DFT results

* Sr3Sb5 (space group P-1): r2SCAN+rVV10 energy above the ground-state hull 76 meV per atom, cohesive energy per atom 3.31 eV/atom, density of states at the Fermi level 0.34 per eV per atom, bare Sommerfeld coefficient 6.32 mJ/(mol K²), volumetric mass density 5.47 g/cm^3, formation energy per atom including spin-orbit coupling -0.841 eV/atom
* AuSn: r²SCAN volume change on formation from the elements 2.07 %, heat of formation -37.20 kJ/mol, E_hull (compound itself excluded from the hull) -12.40 kJ/mol
* Ta4MnRu3 (space group Pmmm): r²SCAN energy above the ground-state hull 77 meV per atom, cohesive energy per atom 7.03 eV/atom, density of states at the Fermi level 0.83 per eV per atom, bare Sommerfeld coefficient 15.68 mJ/(mol K²), volumetric mass density 14.57 g/cm^3, formation energy per atom including spin-orbit coupling -0.301 eV/atom
* LaY (space group P4/mmm): GGA-PBEsol average linear CTE at 300 K 8.886 10⁻⁶/K, Grüneisen constant γ at 300 K 0.702, constant-pressure heat capacity (Cp) at 300 K 51.48 J/(mol K), entropy S at T = 298.15 K 100.54 J/(mol K)
* SrNi2TeO6 (space group R3): r2SCAN+U C_V at 50 K 28 J/(mol K), C_V at 100 K 81 J/(mol K), C_V at 200 K 155 J/(mol K), C_V at 298 K 194 J/(mol K), C_V at 600 K 232 J/(mol K), C_V at 1000 K 243 J/(mol K)
* ordered Co3Al0.5Ga0.5 (space group P4/mmm), under biaxial strain of +0.75% in the (110) plane: PBEsol+DMFT electronic heat capacity coefficient 48.84 mJ/(mol K²)
* CrFe2Pt8 (space group C2/m): r²SCAN energy above the ground-state hull 47 meV per atom, cohesive energy per atom 5.58 eV/atom, density of states at the Fermi level 0.70 per eV per atom, bare Sommerfeld coefficient 18.3 mJ/(mol K²), volumetric mass density 17.68 g/cm^3, formation energy per atom including spin-orbit coupling -0.265 eV/atom
* amorphous Al-P-O (cation ratio Al:P = 71:29): r2SCAN+rVV10 (remark: a learned potential made the glass) phonon entropy S_ph (T = 300 K) 1.62 k_B per atom, ZPVE 98.2 meV per atom
* LaRhAuGe2 (space group P4/nmm): r²SCAN energy above the ground-state hull 0.0 meV per atom, cohesive energy per atom 4.94 eV/atom, density of states at the Fermi level 0.45 per eV per atom, bare Sommerfeld coefficient 5.35 mJ/(mol K²), volumetric mass density 9.80 g/cm^3, formation energy per atom including spin-orbit coupling -0.832 eV/atom
* CuRhSnS4 (space group Imma): r²SCAN C_V at 50 K 32.9 J/(mol K), C_V at 100 K 81.9 J/(mol K), C_V at 200 K 137.2 J/(mol K), C_V at 298 K 155.4 J/(mol K), C_V at 600 K 169.4 J/(mol K), C_V at 1000 K 172.9 J/(mol K)
* ordered CaHf0.5Ti0.5P2 (space group P2/m): r²SCAN energy above the ground-state hull 31 meV per atom, cohesive energy per atom 4.94 eV/atom, density of states at the Fermi level 0.15 per eV per atom, bare Sommerfeld coefficient 1.40 mJ/(mol K²), volumetric mass density 4.43 g/cm^3, formation energy per atom including spin-orbit coupling -1.345 eV/atom
* Ti2MoNi (space group Fm-3m): r²SCAN energy above the ground-state hull 0.0 meV per atom, cohesive energy per atom 5.19 eV/atom, density of states at the Fermi level 0.48 per eV per atom, bare Sommerfeld coefficient 4.56 mJ/(mol K²), volumetric mass density 7.24 g/cm^3
* Li2ZnSn2 (space group I41/amd): r²SCAN energy above the ground-state hull 0.0 meV per atom, cohesive energy per atom 2.55 eV/atom, density of states at the Fermi level 0.08 per eV per atom, bare Sommerfeld coefficient 1.00 mJ/(mol K²), volumetric mass density 5.18 g/cm^3, formation energy per atom including spin-orbit coupling -0.324 eV/atom
* CoRuNi4Cu6 (space group Cm): PBEsol+DMFT electronic heat capacity coefficient 70.15 mJ/(mol K²)
* amorphous Zn-Hf-Sn-In-O (cation ratio Zn:Hf:Sn:In = 53:17:16:14): r2SCAN+rVV10 (remark: a learned potential made the glass) phonon entropy S_ph (T = 300 K) 2.66 k_B per atom, ZPVE 61.4 meV per atom
* Hf2ZrSi2 (space group P4/mbm): first-order quasi-harmonic phonons in HSE06 (with r2SCAN's k-mesh correction) orientationally averaged CLTE at T = 300 K calculated with HSE06 6.9 10⁻⁶/K, average linear CTE (300–1000 K, HSE06) 7.4 10⁻⁶/K, mode-averaged Gruneisen parameter ⟨γ⟩ from HSE06 at T = 300 K 1.42, thermal pressure coefficient γ_V at 300 K calculated with HSE06 2.96 MPa/K, Reuss bulk modulus B_R at 300 K (HSE06) 140.9 GPa, heat capacity at constant pressure at 300 K by HSE06 115.5 J/(mol K)
* YTiB4 (space group Pmmm): PBEsol+DMFT electronic heat capacity coefficient 3.774 mJ/(mol K²)
* ScTiIr (space group Pnma): r²SCAN energy above the ground-state hull 0.0 meV per atom, cohesive energy per atom 6.13 eV/atom, density of states at the Fermi level 0.92 per eV per atom, bare Sommerfeld coefficient 6.54 mJ/(mol K²), volumetric mass density 8.69 g/cm^3, formation energy per atom including spin-orbit coupling -0.858 eV/atom
* CdBeSe2 (space group Pna21): r²SCAN vibrational contribution to the entropy at 50 K 18.0 J/(mol K), vibrational contribution to the entropy at 100 K 47.6 J/(mol K), vibrational contribution to the entropy at 200 K 94.8 J/(mol K), vibrational contribution to the entropy at 298 K 128.8 J/(mol K), vibrational contribution to the entropy at 600 K 194.0 J/(mol K), vibrational contribution to the entropy at 1000 K 244.0 J/(mol K)
* CaAu2Si (space group Cmcm): r²SCAN energy above the ground-state hull 38 meV per atom, cohesive energy per atom 3.99 eV/atom, density of states at the Fermi level 0.41 per eV per atom, bare Sommerfeld coefficient 3.88 mJ/(mol K²), volumetric mass density 9.20 g/cm^3, formation energy per atom including spin-orbit coupling -0.614 eV/atom
* Co2ZnAl3(110) (space group P4/mmm), slab thickness = 8.1 Å: PBEsol+DMFT electronic heat capacity coefficient 19.164 mJ/(mol K²)
* CoRuAl6 (space group R3m): PBEsol+DMFT electronic heat capacity coefficient 19.768 mJ/(mol K²)
* La6Co13Sb (space group I4/mcm): r²SCAN energy above the ground-state hull 16 meV per atom, cohesive energy per atom 4.56 eV/atom, density of states at the Fermi level 0.70 per eV per atom, bare Sommerfeld coefficient 33.0 mJ/(mol K²), volumetric mass density 7.54 g/cm^3, formation energy per atom including spin-orbit coupling -0.179 eV/atom
* Zr2Te (space group C2/m): r2SCAN+rVV10 energy above the ground-state hull 48 meV per atom, cohesive energy per atom 5.55 eV/atom, density of states at the Fermi level 0.56 per eV per atom, bare Sommerfeld coefficient 3.96 mJ/(mol K²), volumetric mass density 6.91 g/cm^3, formation energy per atom including spin-orbit coupling -0.720 eV/atom
* Ag4P2S7 (space group C2/c): r²SCAN C_V at 50 K 110 J/(mol K), C_V at 100 K 185 J/(mol K), C_V at 200 K 257 J/(mol K), C_V at 298 K 287 J/(mol K), C_V at 600 K 313 J/(mol K), C_V at 1000 K 320 J/(mol K)
* Fe3Co4 (space group R3m): r²SCAN energy above the ground-state hull 74 meV per atom, cohesive energy per atom 4.82 eV/atom, density of states at the Fermi level 0.73 per eV per atom, bare Sommerfeld coefficient 12.04 mJ/(mol K²), volumetric mass density 8.45 g/cm^3
* Rh6CoPt2(100) (space group C2/m), slab thickness = 5.4 Å: PBEsol+DMFT electronic heat capacity coefficient 83.403 mJ/(mol K²)
* TaPtTe3 (space group C2/m): PET-MAD, harmonic, at constant volume, on a structure that the potential relaxed and DFT didn't constant-volume heat capacity C_V at 298 K (MLIP, harmonic approximation) 121.5 J/(mol K)
* CaFeSn(PO4)3 (space group R3c): r2SCAN+U C_V at 50 K 49 J/(mol K), C_V at 100 K 126 J/(mol K), C_V at 200 K 232 J/(mol K), C_V at 298 K 297 J/(mol K), C_V at 600 K 389 J/(mol K), C_V at 1000 K 423 J/(mol K)
* BiSeBr (space group Pnma): r2SCAN+rVV10 C_V at 50 K 40.2 J/(mol K), C_V at 100 K 61.2 J/(mol K), C_V at 200 K 70.8 J/(mol K), C_V at 298 K 72.9 J/(mol K), C_V at 600 K 74.4 J/(mol K), C_V at 1000 K 74.7 J/(mol K)
* Lu2HfO5 (space group Pnma): r2SCAN, harmonic, at constant volume r2SCAN harmonic phonon heat capacity at 298 K 158.4 J/(mol K)
* Nb2SnC MAX phase (space group P6_3/mmc): r2SCAN with the coupling to phonons Sommerfeld constant γ from r2SCAN 5.51 mJ/(mol K²) [experiment: Sommerfeld coefficient 3.148 mJ/(mol K²) (MAX phase, low-temperature heat capacity)]